Within r2SCAN, intrinsic part, bands filled at 300 K, CaSc₂Pt₃ (P4/mmm) is found to have a SHC for spin along the spin-current direction (r2SCAN) of 242 ħ/e S/cm and a spin Hall conductivity (r2SCAN) of 263 ħ/e S/cm.